{"compound": "MoTi3C2Si2", "space_group": "Pmm2", "method": "SevenNet-l3i5 (machine-learned potential)", "lowest optical phonon frequency at Γ (imaginary shown as negative) [cm-1]": 124.0}
{"compound": "Au1 K1 Se1", "space_group": "Cmcm", "method": "r2SCAN+rVV10", "electron mass parallel to the c-axis [m_e]": 0.32, "b-axis electron effective mass [m_e]": 0.42, "effective mass of electrons along the crystallographic a axis [m_e]": 0.91}
{"compound": "Nb1 Sc2 Si2", "space_group": "P4/mbm", "method": "r2SCAN meta-GGA", "phonon-limited basal-plane resistivity at 300 K [uOhm cm]": 47.23, "e-ph resistivity at 300 K (I ∥ c) [uOhm cm]": 36.74, "electron-phonon coupling constant λ": 0.392, "electronic mean free path at T = 300 K [nm]": 4.339}
{"compound": "Cl6 Li2 Mn1 Sr1", "space_group": "R3", "method": "r2SCAN+U", "minimum Li–Cl interatomic distance [Å]": 2.45, "minimum Mn–Cl interatomic distance [Å]": 2.55, "minimum Sr–Cl interatomic distance [Å]": 2.84}
{"compound": "C2H8Ag2ClN5O3S2", "space_group": "P-1", "method": "r2SCAN+rVV10", "B0 [GPa]": 20}
{"compound": "Ca1 F6 Pb2", "space_group": "Immm", "method": "N12", "electron band mass [m_e]": 0.79}
{"compound": "Ge1 Sn1", "space_group": "P-6m2", "system": "uniaxial strain ε = -1.5% along [0001]", "method": "r2SCAN meta-GGA", "mean ε_trans [%]": 0.239}
{"compound": "Mo6PCl17", "space_group": "Imm2", "method": "r2SCAN+U+rVV10", "energy above the convex hull [meV per atom]": 198, "density ρ [g/cm³]": 3.44}
{"compound": "SrPt2Au4", "space_group": "I4/mmm", "method": "r2SCAN meta-GGA", "Pt 5d electron count per atom (filled states)": 9.2, "EF-referenced center of mass of the occupied Pt 5d partial DOS [eV]": -2.54, "Au 5d electron count per atom (filled states)": 9.8, "EF-referenced center of mass of the occupied Au 5d partial DOS [eV]": -4.31}
{"compound": "Ga4 Mn1 O8", "space_group": "C2/m", "system": "metal: Li", "method": "r2SCAN meta-GGA", "reduction limit V_red (vs. Li) [V]": 3.21, "specific capacity for the first step of reduction by lithium [mAh/g]": 46}
{"compound": "Ca1 Cl1 Cs1 I2", "space_group": "P4/mmm", "method": "r2SCAN+rVV10", "energy above the convex hull [meV per atom]": 28, "atomisation energy per atom [eV per atom]": 3.55, "density ρ [g/cm³]": 3.79, "SOC-corrected formation energy [eV per atom]": -2.101}
{"compound": "Ta-Zr-Al-O glass (cation ratio Ta:Zr:Al = 54:25:21)", "method": "r2SCAN meta-GGA", "remark": "a learned potential made the glass", "static dielectric constant ε0": 16.072}